DFT results

Crystal  Space group  System  Functional  Remark  Result
tetragonal Cu2 Hg1 Pb1 Te4  #121  -  PET-OMAD-S (machine-learned potential)  metallic, and in good metals electrons carry most of the heat; the lattice part leaves out scattering by electrons, so may be too high  minimum optical phonon frequency ω$_{min}$ at the Γ point (imaginary modes negative) 34.23 1/cm; κ$_l$,avg (300 K) 1.569 W/(m·K); κ$_L$ (⊥ c, 300 K) 1.804 W/(m·K); lattice thermal conductivity κ$_L$ along c at room temperature 1.098 W/(m·K); orientation-averaged phonon thermal conductivity at room temperature for isotopically pure material 1.575 W/(m·K)
trigonal C2 In2 Ta1 V3  #156  -  PET-MAD-S 1.6 (machine-learned potential)  -  minimum optical phonon frequency ω$_{min}$ at the Γ point (imaginary modes negative) 64.45 1/cm
monoclinic Ca4 Cl5 P1  #12  -  r2SCAN  -  minimum optical phonon frequency ω$_{min}$ at the Γ point (imaginary modes negative) 59.73 1/cm; mean high-frequency relative permittivity 3.309; isotropically averaged refractive index n(λ → ∞) 1.819
CoRhF6  R-3  -  PET-OMat-S (machine-learned potential)  -  minimum optical phonon frequency ω$_{min}$ at the Γ point (imaginary modes negative) 120.5 1/cm
monoclinic Ga2 In1 Se1 Te2  #8  +3% biaxial strain in the (001) plane  rVV10  -  minimum optical phonon frequency ω$_{min}$ at the Γ point (imaginary modes negative) 32.42 1/cm
monoclinic Ag1 As1 Cl6 Cs1  #5  -0.5% uniaxial strain along [001]  r2SCAN  -  minimum optical phonon frequency ω$_{min}$ at the Γ point (imaginary modes negative) 22.71 1/cm
tetragonal ordered Cs$_{0.5}$Rb$_{0.5}$Br$_{0.5}$I$_{0.5}$  #123  -3% uniaxial strain along [100], other dimensions held  PBEsol  -  minimum optical phonon frequency ω$_{min}$ at the Γ point (imaginary modes negative) 22.60 1/cm; mean high-frequency relative permittivity 2.791; isotropically averaged refractive index n(λ → ∞) 1.671
tetragonal Ta5 V1  #123  -1.5% uniaxial strain along [110]  HSE06  -  minimum optical phonon frequency ω$_{min}$ at the Γ point (imaginary modes negative) 47.57 1/cm
monoclinic ordered MgSn$_{0.5}$Ge$_{0.5}$O$_3$  #12  -  rigid-ion Morse (force field)  -  minimum optical phonon frequency ω$_{min}$ at the Γ point (imaginary modes negative) 86.35 1/cm
trigonal H6 K2 Ni1 Pd1  #164  -  PBEsol  -  minimum optical phonon frequency ω$_{min}$ at the Γ point (imaginary modes negative) 60.47 1/cm
tetragonal B1 Hf5 N4  #87  at 6 GPa  PET-OMAD-S (machine-learned potential)  -  minimum optical phonon frequency ω$_{min}$ at the Γ point (imaginary modes negative) 135.4 1/cm
tetragonal Si1 Ti1 Zr1  #139  +2.4% biaxial strain in the (001) plane  r2SCAN  -  minimum optical phonon frequency ω$_{min}$ at the Γ point (imaginary modes negative) 134.3 1/cm
IrAl7  Cmmm  -  HSE06  -  minimum optical phonon frequency ω$_{min}$ at the Γ point (imaginary modes negative) 89.37 1/cm
DyPdAl2  Cmcm  -  MACE-MPA-0 (machine-learned potential)  -  minimum optical phonon frequency ω$_{min}$ at the Γ point (imaginary modes negative) 74.36 1/cm
1T-NbTe$_2$  -  at 2 GPa  BEEF-vdW  -  minimum optical phonon frequency ω$_{min}$ at the Γ point (imaginary modes negative) 107.7 1/cm
rhombohedral Al4 Ir2 Pt1  #166  -  PBEsol  -  minimum optical phonon frequency ω$_{min}$ at the Γ point (imaginary modes negative) 95.26 1/cm